Calculated properties

formula  symmetry  system  functional  remark  result
Ba2 F6 Mg1  I4/mmm, No. 139  (100) slab, 4.0 Å film  DFT (PBEsol)  -  surface IP 8.03 eV
As3 Ge1 Sc4  Pm3̄m, No. 221  -  r2SCAN meta-GGA  -  bare intraband plasma frequency ħω_p 3.53 eV; lowest plasmon energy ħω_pl 17.10 eV; opaque-surface solar absorptance α_sol 56 %; visible transmittance T_vis at a film thickness of 10 nm 39 %; mean interband ε″ (800–2500 nm) 18
Cr2Ti2NbN5  I4mm  neutral Cr vacancy (site 2 of 2), 50-atom cell  r2SCAN meta-GGA  not the ground state  average outward movement of the atoms coordinating the defect site 0.120 Å; maximum atomic displacement in the host lattice 0.143 Å
Ge1 Hf4 N3  P6₃/mmc, No. 194  -  r²SCAN+rVV10  -  theoretical band gap 0.00 eV
Cd1 N3 O6 Tl1  R3, No. 146  -  r2SCAN meta-GGA  -  lowest q = 0 optical phonon frequency ν_opt (minus sign if imaginary) 43.18 cm-1; orientationally averaged electronic relative permittivity εr,∞ 3.290; directionally averaged long-wavelength refractive index 1.814; extraordinary minus ordinary refractive index 0.004
Ag3 Ga2 La1  Cmmm, No. 65  -  r2SCAN meta-GGA  -  PDOS(EF) of lanthanum 5d orbitals per eV per atom of La 0.80; PDOS(EF) of lanthanum 4f orbitals per eV per atom of La 0.11; PDOS(EF) of silver 4d orbitals per eV per atom of Ag 0.051; PDOS(EF) of gallium 4s orbitals per eV per atom of Ga 0.049; PDOS(EF) of gallium 4p orbitals per eV per atom of Ga 0.38
Al18 Ni3 Ta2 Ti1  C2, No. 5  -  r2SCAN meta-GGA  -  formation enthalpy -0.28 eV atom⁻¹
Ba1 Ge3 Pd1  Cmcm, No. 63  -  r2SCAN meta-GGA  -  intensity reflection coefficient at 450 nm 52 %; intensity reflection coefficient at 550 nm 53 %; intensity reflection coefficient at 633 nm 54 %; intensity reflection coefficient at 650 nm 55 %
Bi1 Np1 S4 Tl2  P2/m, No. 10  -  HSE06 hybrid DFT  -  theoretical min. direct gap 0.96 eV
Fe2PtCoNi4  P4/mmm  -  DFT (PBEsol)  -  formation enthalpy -0.09 eV atom⁻¹
strontium fluorosilicate (SrSiF₆)  R3̄, No. 148  on the lattice of CaSiF6  r2SCAN meta-GGA  -  lowest q = 0 optical phonon frequency ν_opt (minus sign if imaginary) 106.9 cm-1; orientationally averaged electronic relative permittivity εr,∞ 1.950; directionally averaged long-wavelength refractive index 1.397; extraordinary minus ordinary refractive index -0.003
ordered MgTe₀.₇₅S₀.₂₅  Pmn2₁, No. 31  (010) slab, Mg₂Te₂-terminated, with MgS beneath, from the bulk band edges  r²SCAN+rVV10  -  surface IP 6.29 eV